Computed values

Calculations on NiMnP2O7 (C2) with r2SCAN+U shifted to the HSE06 gap yield an energy at which direct absorption first reaches 1 per micrometre of 4.80 eV, a calculated absorption edge offset above Eg of 0.02 eV, an energy at which direct absorption first reaches 10 per micrometre of 6.58 eV, an α_direct at λ = 589 nm of 0.00 per μm and a photovoltaic efficiency limit of a 0.5 μm film from direct optical transitions of 0.0 %.
With HSE06, we obtain for the (10-2) face of Na2Si2O5 (sodium disilicate) (P2_1/c) (top layer O, then O and Si, from the bulk band edges) a conduction band minimum below the vacuum level of 2.04 eV.
With rev-vdW-DF2, we obtain for Zr2TaTe6 (C2/m) an atomic volume of 28.6 Å3/atom.
With PBEsol, we obtain for PbWO4 (lead tungstate) (Cmcm) a formation enthalpy of -1.91 eV atom⁻¹. When PbWO4 (I41/a) is measured, the formation enthalpy is -1121 kJ/mol (298 K).
With r2SCAN, we obtain for La5AlSi2 (I4/mcm) a nearest-neighbour Si–Si distance of 2.53 Å, a distance between the nearest lanthanum and silicon atoms of 3.17 Å and a distance between the nearest lanthanum and aluminum atoms of 3.34 Å.
Calculations on Fe5Co2Pt2Ni (P4mm) with SevenNet-l3i5 (machine-learned potential) yield a bulk modulus B0 of 88 GPa.
With PBEsol, we obtain for Sr5Ca3N4Se (Cm) an atomic volume of 24.9 Å3/atom.
Calculations on Ti2CrIr2AgAl2 (P-4m2) with r2SCAN + spin-orbit coupling yield a local orbital moment on Ag for spin quantisation along the a axis of 0.004 μB.
With r2SCAN, we obtain for Fe5Ni6Ge (Immm) a bulk modulus B0 of 183 GPa.
Calculations on MoNi2 (Fd-3m) with PET-OMat-S (machine-learned potential) (remark: without LO-TO splitting) yield a highest optical phonon frequency at Γ of 426 1/cm.
Calculations on Cmcm LaRh(001) on Fm-3m CrN(100) with r2SCAN+rVV10 yield a shortest interatomic distance across the interface of 2.08 Å and an interface dipole potential of -0.51 eV.
Calculations on a Nb-on-Mo substitution (site 1 of 2) in TaWMo2Se8 (Cm) (sublattice concentration 1/4) with r2SCAN (remark: doubtful: the cells may differ in a second way, such as a distortion that only some of them made, so their differences needn't come from the stated change) yield a density of states N(E) averaged over approximately EF ± 0.4 eV of 0.410 states/eV per atom.
With r2SCAN, we obtain for Fe7Al3H2 (Cmmm) a magnetization M of 1.42 Bohr magnetons per atom.
With r2SCAN, we obtain for Sr2MgAg (P4/mmm) an electric field gradient Vzz at Sr of 0.08 ×10²¹ V/m², a Sr-site field-gradient asymmetry parameter of 0.00, an unsigned quadrupole coupling constant (QCC) of Sr of 0.592 MHz, a highest ν_NQR(Sr) of 0.099 MHz, an electric field gradient Vzz at Mg of 0.12 ×10²¹ V/m² and a Mg-site field-gradient asymmetry parameter of 0.00.
With r2SCAN+rVV10, we obtain for C13H20O2 (Cc) a formation energy relative to the convex hull of 128 meV/atom, a cohesive energy of 4.56 eV atom⁻¹ and a mass density of 1.21 g/cm3.
With r2SCAN+D3(BJ), we obtain for Se (selenium) (P4_2/mnm) a mass density of 4.748 g/cm3, an average nearest-neighbor distance of 2.172 Å, an a of 5.855 Å and a mean first-shell distance ⟨R⟩ for the Se site of 2.172 Å. Measurements on Se (hexagonal, P3121) find a density of 4.8 g/cm³ (300 K).
Calculations on Ba2SrAg3O6 (P4/mmm) with r2SCAN yield an atomic volume of 17.3 Å3/atom.
Calculations on LiSmO2 (P21/c) with r2SCAN (remark: 4f levels left out) yield a ∂Eg/∂p of -12.0 meV/GPa, a calculated ∂Eg/∂(ln V) of 1.39 eV, a calculated hydrostatic deformation potential of the lowest direct gap (dE/d ln V) of 1.84 eV and a bulk modulus (K) of 115 GPa.
Calculations on BaCa(SeO4)2 (R-3) (at 300 K) with r2SCAN yield a phonon frequency at 50% of cumulative κ_lat (grain size 100 nm) of 55 1/cm and a phonon frequency at 90% of cumulative κ_lat (grain size 100 nm) of 181 1/cm.
With r2SCAN + spin-orbit coupling, we obtain for B1 calcium polonide (remark: The undoped crystal's own electrons and holes change the coefficient by 10 μV/K or more up to 10¹⁸ per cm³ at 900 K, and the second set's often at heavier doping and lower temperature too. Those values hang on the gap, and on giving electrons and holes the same relaxation time. r2SCAN usually makes a gap too narrow. HSE06 gives these bands a gap of 1.21 eV) an undoped Seebeck coefficient at 600 K of -32 μV/K and an undoped Seebeck coefficient at 900 K of -46 μV/K.
Calculations on a native O interstitial in aragonite calcium carbonate (in the growth environment that most promotes this defect) with r2SCAN with HSE06 band edges yield a defect formation energy with EF halfway between the VBM and CBM of 3.15 eV.
Calculations on CaTiIr2Ge (I-4m2) with r2SCAN yield a distance between the nearest iridium and germanium atoms of 2.53 Å, a distance between the nearest titanium and iridium atoms of 2.53 Å and a distance between the nearest calcium and iridium atoms of 3.14 Å.
With r2SCAN+rVV10, we obtain for I41/amd In2S3(001) on Fm-3m SrTe(100) a W_sep of 0.457 J m-2, a shortest interatomic distance across the interface of 2.93 Å and an interface dipole potential of 0.703 eV.
With r2SCAN+rVV10, we obtain for trigonal MgAl2C2(10-11) with an antifluorite Li2O(111) overlayer, lattice match 2 a W_sep of 1.25 J m-2, a shortest interatomic distance across the interface of 1.86 Å and an interface dipole potential of -2.45 eV.
Calculations on the (0001) surface of BiAsSe3 (R3m) (ending in Se over As and, on the other side, ending in Se over Bi) with r2SCAN+rVV10 yield a mean E_surf of 0.17 J m-2, an energy per unit area to cleave the crystal of 20.6 meV Å⁻² and a tensile surface stress averaged over both faces and all in-plane directions of 0.2 N/m.
Calculations on MgRu4Si3 (P4/mmm) with r2SCAN yield a CIE L* of 64, a CIELAB red-green coordinate a* of -3, a CIELAB b* (+ yellow, − blue) of -10 and a chroma (C*ab) of 11.
With r2SCAN with HSE06 band edges, we obtain for Be on B's site in BaHf(BO3)2 (R-3c) (remark: further charges may be stable) a zero-phonon line energy E_ZPL for capture of an electron by the defect with charge 0 of 5.24 eV, a reorganisation energy λ for electron capture by a centre of charge 0 of 1.48 eV, an average phonon energy for electron capture in charge state 0 of 64 meV, a lower bound on the HR factor for electron capture at charge 0 of 23.0, a classical barrier height Eb for radiationless electron capture at defect charge 0 of 2.39 eV and a vertical emission energy for radiative electron capture by the 0 state of 3.76 eV.
With r2SCAN, we obtain for Ta4Ge (C2) a mass density of 15.10 g/cm3, an energy relative to competing phases of 64 meV/atom, a cohesive energy of 7.34 eV atom⁻¹ and a D(EF) of 0.61 per eV per atom.
Calculations on PON9 (P2_1/c) with r2SCAN+rVV10 shifted to the HSE06 gap yield a principal index of refraction at λ = 589 nm with vibration direction 8° from c of 1.66, a refractive index at 589 nm nearly normal to the bc plane of 1.87 and an index of refraction for b-polarized light (589 nm) of 2.00.
Calculations on Na2ScPS4 (P2/m) with HSE06 yield a softest optical mode frequency at q = 0 (negative if unstable) of -252.2 1/cm.
Calculations on a F-on-O substitution in post-aragonite barium carbonate (4e (0.25, 0.55, 0.63)) with r2SCAN with HSE06 band edges (remark: further charges may be stable) yield a transition level ε(+1/0) measured from the VBM of 3.50 eV, a transition level ε(+1/0) measured down from the CBM of 2.98 eV, a transition level ε(0/-1) measured from the VBM of 3.67 eV and a transition level ε(0/-1) measured down from the CBM of 2.81 eV.
Calculations on La2Ir5Cu5 (Pmmm) with r2SCAN yield a DOS at the Fermi level of 0.56 per eV per atom.